DFT results

Calculations on K2SrSn4 in C2/c with DFT-r2SCAN yield an energy above hull of 55 meV/atom, a cohesive energy of 2.79 eV/atom, a states at Fermi level of 0.12 per eV per atom, an unenhanced Sommerfeld coefficient of 1.96 mJ/(mol K²), a density of 4.44 g/cm³ and a formation energy with spin-orbit coupling of -0.426 eV/atom. With DFT-PBEsol, we obtain for SnN2 in No. 205 a lowest optical phonon at the zone centre (negative if imaginary) of 144.9 cm⁻¹, a mean linear thermal expansion coefficient at 300 K of 5.663 10⁻⁶/K, a mean Grüneisen parameter at 300 K of 1.283, a heat capacity at constant pressure at 300 K of 51.90 J/(mol K) and an entropy at 298.15 K of 45.93 J/(mol K). Calculations on Mn5Rh3 in Cmmm with DFT-r2SCAN yield an energy above hull of 0.0 meV/atom, a cohesive energy of 4.47 eV/atom, a states at Fermi level of 0.39 per eV per atom, an unenhanced Sommerfeld coefficient of 7.36 mJ/(mol K²) and a density of 8.64 g/cm³. Calculations on TaVSi in No. 139 with PBEsol+DMFT yield an electronic heat capacity coefficient γ of 9.096 mJ/(mol K²). Calculations on GaAuPt2 in No. 123 with DFT-r2SCAN yield an energy above hull of 84 meV/atom, a cohesive energy of 4.75 eV/atom, a states at Fermi level of 0.11 per eV per atom, an unenhanced Sommerfeld coefficient of 1.04 mJ/(mol K²), a density of 17.58 g/cm³ and a formation energy with spin-orbit coupling of -0.331 eV/atom. Calculations on Ga2Co4VMg in No. 123 with PBEsol+DMFT yield an electronic heat capacity coefficient γ of 27.608 mJ/(mol K²). With PBEsol+DMFT, we obtain for Bi2In2Au5Co in No. 156 an electronic heat capacity coefficient γ of 13.58 mJ/(mol K²). With DFT-r2SCAN, we obtain for Al3IrMg2 in No. 194 an energy above hull of 12 meV/atom, a cohesive energy of 4.04 eV/atom, a states at Fermi level of 0.41 per eV per atom, an unenhanced Sommerfeld coefficient of 5.76 mJ/(mol K²), a density of 5.36 g/cm³ and a formation energy with spin-orbit coupling of -0.479 eV/atom. With DFT-r2SCAN, we obtain for Np3Tl4RbO12 in No. 229 an energy above hull of 62 meV/atom, a cohesive energy of 5.05 eV/atom, a states at Fermi level of 0.74 per eV per atom, an unenhanced Sommerfeld coefficient of 34.8 mJ/(mol K²), a density of 8.74 g/cm³ and a formation energy with spin-orbit coupling of -2.236 eV/atom. With DFT-r2SCAN, we obtain for AlSr2Ba in No. 99 an energy above hull of 62 meV/atom, a cohesive energy of 2.38 eV/atom, a states at Fermi level of 0.50 per eV per atom, an unenhanced Sommerfeld coefficient of 4.68 mJ/(mol K²) and a density of 3.08 g/cm³. With DFT-r2SCAN, we obtain for AuSn with Zn on 2 of 10 Sn sites a volume change on forming from the elements of 3.07 %, a heat of formation of -0.1805 eV/atom and an energy above competing phases of 0.0178 eV/atom. With PBEsol+DMFT, we obtain for NiNb in No. 123 an electronic heat capacity coefficient γ of 5.584 mJ/(mol K²). With DFT-r2SCAN, we obtain for Sr3Au4Ga4 in Immm an energy above hull of 8 meV/atom, a cohesive energy of 3.45 eV/atom, a states at Fermi level of 0.51 per eV per atom, an unenhanced Sommerfeld coefficient of 13.1 mJ/(mol K²), a density of 8.47 g/cm³ and a formation energy with spin-orbit coupling of -0.696 eV/atom. Calculations on B2 PtSc in No. 221 with DFT-r2SCAN yield an isochoric heat capacity (50 K) of 23.8 J/(mol K), an isochoric heat capacity (100 K) of 36.4 J/(mol K), an isochoric heat capacity (200 K) of 45.4 J/(mol K), an isochoric heat capacity (298 K) of 47.8 J/(mol K), an isochoric heat capacity (600 K) of 49.4 J/(mol K) and an isochoric heat capacity (1000 K) of 49.6 J/(mol K). Calculations on CaMnIn4O8 in R3m with r²SCAN+U yield an energy above hull of 54 meV/atom, a states at Fermi level of 0.04 per eV per atom, an unenhanced Sommerfeld coefficient of 1.3 mJ/(mol K²) and a density of 5.90 g/cm³. Calculations on NiEu2BaO5 in No. 71 with r²SCAN+U yield an energy above hull of 0.0 meV/atom, a states at Fermi level of 0.31 per eV per atom, an unenhanced Sommerfeld coefficient of 6.57 mJ/(mol K²) and a density of 7.53 g/cm³. Calculations on InZr4Ge7 in No. 119 with DFT-r2SCAN yield an energy above hull of 21 meV/atom, a cohesive energy of 4.95 eV/atom, a states at Fermi level of 0.23 per eV per atom, an unenhanced Sommerfeld coefficient of 6.5 mJ/(mol K²) and a density of 7.32 g/cm³. With PBEsol+DMFT, we obtain for Mo2VSi3C6 in No. 156 an electronic heat capacity coefficient γ of 14.26 mJ/(mol K²). Calculations on HfVSe3Te in No. 6 with PBEsol+DMFT yield an electronic heat capacity coefficient γ of 34.158 mJ/(mol K²). Calculations on Al6Zn7 in No. 166 with DFT-r2SCAN yield an energy above hull of 88 meV/atom, a cohesive energy of 2.36 eV/atom, a states at Fermi level of 0.32 per eV per atom, an unenhanced Sommerfeld coefficient of 9.8 mJ/(mol K²) and a density of 5.14 g/cm³. With DFT-r2SCAN, we obtain for Cu2PdMn in No. 59 an energy above hull of 79 meV/atom, a cohesive energy of 3.97 eV/atom, a states at Fermi level of 0.39 per eV per atom, an unenhanced Sommerfeld coefficient of 3.68 mJ/(mol K²) and a density of 9.06 g/cm³. With DFT-r2SCAN, we obtain for GdLa7O12 in No. 24 a vibrational entropy (50 K) of 40 J/(mol K), a vibrational entropy (100 K) of 140 J/(mol K), a vibrational entropy (200 K) of 344 J/(mol K), a vibrational entropy (298 K) of 506 J/(mol K), a vibrational entropy (600 K) of 828 J/(mol K) and a vibrational entropy (1000 K) of 1076 J/(mol K). With DFT-r2SCAN, we obtain for PtPdSc2 in No. 225 an energy above hull of 0.0 meV/atom, a cohesive energy of 5.59 eV/atom, a states at Fermi level of 0.56 per eV per atom, an unenhanced Sommerfeld coefficient of 5.32 mJ/(mol K²), a density of 9.16 g/cm³ and a formation energy with spin-orbit coupling of -1.124 eV/atom. Calculations on GaFe3Si2 in No. 191 (-0.8% biaxial strain in the (0001) plane) with PBEsol+DMFT yield an electronic heat capacity coefficient γ of 99.66 mJ/(mol K²).